Task: estimate the r2SCAN+rVV10 result for Na2CeSnBr8 [P2/m, #10].
Answer: cell volume V 387.1 Å³, number of atoms in the cell 12 and volume per atom 32.26 Å³

Task: estimate the r2SCAN result for MgIn6Sn5 [Cmmm, #65].
Answer: cell volume V (24 atoms) 628.6 Å³

Task: estimate the r2SCAN result for Cs2CoN [I4/mcm, #140].
Answer: cell volume V 578.9 Å³ and number of atoms in the cell 16

Q: What does PBEsol give for CaWF6 [Fm-3m, #225]?
A: The cell volume V (Z = 4) is 587.7 Å³.

Task: estimate the r2SCAN+rVV10 result for C8H13I2NO [P2_1, #4].
Answer: cell volume V (Z = 2) 580.0 Å³

Q: What does SevenNet-0 (machine-learned potential) give for Nb2Ti2CN3 [P2/m, #10]?
A: The cell volume V is 83.54 Å³ and the number of atoms in the cell is 8.

Task: estimate the PBE result for Bi2NbBr2 [I4/mmm, #139].
Answer: cell volume V 792.2 Å³ and number of formula units Z 4

Task: estimate the rev-vdW-DF2 result for PbCdS2 [Cm, #8].
Answer: cell volume V 190.9 Å³ and number of atoms in the cell 8